According to r2SCAN with HSE06 band edges, a largely disordered PdY gate electrode on ZrO2 (remark: a learned potential made the glass; doubtful) has an E_F − E_v at the interface of 4.327 eV. At the GGA-PBEsol level, ScYO3 (space group P63/mmc, no. 194) shows a total energy with respect to the Pnma structure of 20.36 meV per atom. According to HSE12s, Pd2V (space group Immm, no. 71) (-1.6% axial strain in the [001] direction) has a density of electronic states g(E) within roughly 0.2 eV on either side of the Fermi level of 0.606 states/eV per atom, an average v_F of 5.541 10⁵ m/s, a strain energy of 1.300 meV per atom and an applied uniaxial stress (σ > 0 for tension) of -2.275 GPa. At the r2SCAN meta-GGA level, Ga4SiO8 (space group C2/m, no. 12) shows an elastic stiffness C46 of -0.8 GPa. At the HSE06 hybrid DFT level, ZnSr2SbO6 (space group P21/c, no. 14) shows a calculated energy band gap of 0.00 eV. According to r2SCAN meta-GGA, Sn3AlSr2 (space group Cm, no. 8) has an average interband ε₂ between 800 and 2500 nm of 34. According to r2SCAN+rVV10, C11H11ClO3 (space group P21, no. 4) has a mean Bader effective charge Q_B of C of 0.27 e, a mean Bader effective charge Q_B of H of 0.08 e, a mean Bader effective charge Q_B of O of -1.18 e and a mean Bader effective charge Q_B of Cl of -0.20 e. According to r2SCAN meta-GGA, Sc2Rh4Pt2B (space group I4/mmm) has a bulk resistivity times mean free path along the axis where the product is largest of 10.5 ×10⁻¹⁶ Ω m². At the r2SCAN+rVV10 level, the TaSi2 (0001)/hexagonal CdSe (10-10) interface shows a minimum atom–atom distance between film and substrate of 2.63 angstrom and an interface dipole of -0.60 eV. According to HSE06 with spin–orbit coupling, the GaP0.9375As0.0625/AlSb0.0625P0.9375 heterojunction, strained to GaP (110) has a ΔE_c (AlSb0.0625P0.9375 relative to GaP0.9375As0.0625) of -0.644 eV, a ΔE_v (GaP0.9375As0.0625 relative to AlSb0.0625P0.9375) of 0.217 eV, a calculated bandgap of GaP0.9375As0.0625 of 2.151 eV and a calculated bandgap of AlSb0.0625P0.9375 of 1.724 eV. According to r2SCAN meta-GGA, the (0001) surface of TiCrC2 (space group P63/mmc) (ending in half a plane of Cr over C) has a half the trace of the surface stress tensor (tensile positive) of -3.8 N/m. At the r2SCAN+U level, IrCu3La6Sr2O16 (space group C2/m, no. 12) shows a main component V_zz of the EFG tensor at Sr of -6.84 ×10²¹ V/m², a (V_xx − V_yy)/V_zz at the Sr site of 0.68, a magnitude of e²qQ/h at the Sr site of 50.5 MHz and a highest ν_NQR(Sr) of 8.09 MHz. According to HSE06 hybrid DFT, Fe2MnPb8F24 (space group P21/c, no. 14) has a calculated energy band gap of 2.83 eV. According to BEEF-vdW, Zr7Te (space group Fm-3m, no. 225) has a density of electronic states g(E) within roughly 0.4 eV on either side of the Fermi level of 1.220 states/eV per atom. At the r2SCAN+rVV10 level, GaCa6N5 (space group P63/mcm, no. 193) shows a ρ of 3.07 g/cm3, a signed distance to the hull of all other phases (positive above) of -14 meV per atom and a crystal binding energy relative to isolated atoms of 4.38 eV atom⁻¹. According to r2SCAN with HSE06 band edges, lithium incorporated on the calcium sublattice in CaF2 (space group Fm-3m, no. 225) (at the defect's most favorable μ limit) has a ΔH_f (E_F = E_VBM + E_g/2) of -0.76 eV.